Computed values

In3Au in #25 | PET-MAD-S 1.6 (machine-learned potential) | unit-cell volume: 94.62 Å³ | number of formula units Z: 1 | volume per atom: 23.66 Å³
Ce3LiSiS7 in #173 | DFT-r2SCAN | cell volume V (Z = 2): 526.1 Å³
LuCeSe2 in #166 | DFT-r2SCAN | unit cell volume (hexagonal axes, 12 atoms): 295.7 Å³ | volume per atom: 24.64 Å³
HfRbF5 in #14 | r2SCAN+rVV10 | conventional cell volume: 409.1 Å³ | number of atoms in the cell: 28
V2Sr2BaO8 in #160 | revTPSS | conventional cell volume (hexagonal axes, Z = 3): 580.3 Å³
Rb2CoMnS4 in Fddd | r2SCAN+rVV10 | cell volume (Z = 8): 1636 Å³ | volume per atom: 25.56 Å³
ZnHfMoO6 in P-1 | DFT-r2SCAN | volume of the unit cell (Z = 8): 823.0 Å³ | volume per atom: 11.43 Å³
V2MgO3 in #164 | r2SCAN+U | unit cell volume: 58.92 Å³ | number of formula units Z: 1 | volume per atom: 9.820 Å³
ReTa4Si2As in #140 | DFT-PBEsol | conventional cell volume: 490.2 Å³ | number of formula units Z: 4
WC-type ZrSe | DFT-PBEsol | cell volume V: 38.84 Å³ | number of formula units Z: 1 | volume per atom: 19.42 Å³
anatase TiO2 in I41/amd | PET-OMat-S+D3(BJ) (machine-learned potential) | volume of the conventional unit cell (12 atoms): 137.9 Å³
Pt3Nb2 in #139 | SCAN+rVV10 | conventional cell volume: 160.8 Å³ | number of formula units Z: 2 | volume per atom: 16.08 Å³
Ta3Al2C3Si2 in R3m | DFT-PBEsol | volume of the unit cell (hexagonal axes): 381.8 Å³ | number of formula units Z: 3 | volume per atom: 12.73 Å³
CSi2O6 in #5 | revPBE | cell volume: 191.7 Å³ | number of formula units Z: 2
HgZn3TeS3 in Cm | DFT-HSE06 | unit-cell volume: 376.4 Å³ | number of formula units Z: 2 | volume per atom: 23.52 Å³
SrBa3 in #225 | MS2 | unit cell volume: 983.6 Å³ | number of formula units Z: 4
Mo2La2BaO3N4 in #139 | r2SCAN+rVV10 | cell volume V: 329.3 Å³ | number of atoms in the cell: 24
RbNa2GaO3 in Cmcm | DFT-r2SCAN | cell volume V: 418.3 Å³ | number of formula units Z: 4 | volume per atom: 14.94 Å³
NiLaSb in #216 | DFT-r2SCAN | cell volume V (Z = 4): 287.9 Å³ | volume per atom: 23.99 Å³
Tb4CO3 in #13 | DFT-r2SCAN | volume of the conventional unit cell: 235.0 Å³ | number of atoms in the cell: 16
defect chalcopyrite mercury selenogallate | DFT-r2SCAN | unit cell volume (Z = 2): 366.1 Å³ | volume per atom: 26.15 Å³
paraelectric LN | PET-MAD-S 1.6 (machine-learned potential) | cell volume V (hexagonal axes, 30 atoms): 318.2 Å³
NiPtCu4 in #6 | DFT-PBEsol | unit cell volume: 142.7 Å³ | number of formula units Z: 2
Zn2Au3Pd3Ca8 in #42 | DFT-r2SCAN | cell volume V: 1587 Å³ | number of formula units Z: 4